Computed values

La2NiGaC (space group P4/mmm, no. 123); PET-OMat-S (machine-learned potential); volume of the conventional unit cell (Z = 1): 107.0 Å³
GeGaAsSe (space group P3m1); r2SCAN+D3(BJ); volume of the conventional unit cell: 97.69 Å³; number of atoms in the cell: 4
BaAlSb2O8 (space group P-3m1, no. 164); MACE-MPA-0 (machine-learned potential); volume of the conventional unit cell (Z = 1): 208.9 Å³
Hf2TiN3 (space group P-3m1, no. 164); vdW-DF-cx; volume of the conventional unit cell: 64.71 Å³; number of formula units Z: 1